Calculated properties

optB86b-vdW predicts that Sr2IrCu in R3m has a unit cell volume (hexagonal axes, Z = 3) of 363.0 Å³. r²SCAN gives scandium oxysulfide in #194 a unit cell volume of 135.2 Å³ and a number of formula units Z of 2. HSE06+D3 gives ZnThAsN in #186 a unit cell volume (Z = 2) of 147.0 Å³. LDA gives WTa in #11 a unit cell volume (4 atoms) of 64.80 Å³. LDA gives Cs2AlGaS4 in C2 a unit cell volume (16 atoms) of 504.7 Å³. r2SCAN+D3(BJ)-ATM gives MoTiN in #129 a unit cell volume (6 atoms) of 70.34 Å³. r2SCAN+rVV10 gives CsAlTe2 in I4/mcm a unit cell volume of 584.6 Å³ and a number of formula units Z of 4. r²SCAN gives Ti8Cd4N7 in #99 a unit cell volume of 238.6 Å³ and a number of formula units Z of 1.